Formula & Functional & Remark & n-type SBH [eV] & p-type SBH [eV] \\
\hline
CoSi on Si(111), with segregated Ge & r2SCAN with HSE06 band edges & this method failed its lab check & 0.51 & 0.61 \\